Compound	Space group	Theory	Magnetization M [μ_B/atom]
Ca2TiGeO6	P21/m	r2SCAN	0.00
Cu2Mn3O8	C2/m	r2SCAN	0.54
KAc2Te3	P-3m1	r2SCAN	0.00
Li5V3O8	C2	r2SCAN	0.00
dolomite-type SrSn(BO3)2	R-3	r²SCAN+U	0.00
Li5InO4	P2/m	r²SCAN+rVV10	0.00
TiAlCo4	F-43m	LDA	0.00
MgAl2Se4	R-3m	HSE06	0.00
TiNb4	I4/m	PBEsol	0.00
KBr2	I4/mmm	r²SCAN+rVV10	0.00
LaFe6Co6B6	R-3m	r2SCAN	1.00
Hg3As2O2F8	P-1	r²SCAN+rVV10	0.00
KNbB2O6	Pmn21	HSE06	0.00
FeMo2S4	C2/c	r2SCAN	0.00
MnP-type WP	Pnma	PBE	0.00
CsRbK2Pt2	P-3m1	r²SCAN+rVV10	0.00
BaPbW2O8	I-4m2	r2SCAN	0.00
CaBeF4	I41/a	r2SCAN	0.00
Mn2SbN3	Cmc21	r2SCAN	0.00
Ca2ZnGe3	P6/mmm	r2SCAN	0.00
Rb2LiNbS4	Fddd	r²SCAN+rVV10	0.00
ZrTa2V6	P-3m1	PBE	0.00
Na2CuAlSb2	P-4m2	r2SCAN	0.00
PbTeO3	P41	r²SCAN+rVV10	0.00